Calculated properties

| formula | space group | method | result |
|---|---|---|---|
| tetragonal PtCu4 | I4/m, #87 | r2SCAN meta-GGA | energy above the convex hull 20 meV/atom; crystal binding energy relative to isolated atoms 4.36 eV per atom; density of states at the Fermi level 0.31 per eV per atom; bare electronic specific heat coefficient γ 3.65 mJ/(mol K²); density ρ 12.11 g/cm³; DFT+SOC formation energy -0.102 eV per atom |
| monoclinic Sc4GaSe2S | P2/m, #10 | r2SCAN meta-GGA | energy above the convex hull 50 meV/atom; crystal binding energy relative to isolated atoms 4.98 eV per atom; density of states at the Fermi level 0.41 per eV per atom; bare electronic specific heat coefficient γ 7.68 mJ/(mol K²); density ρ 4.57 g/cm³ |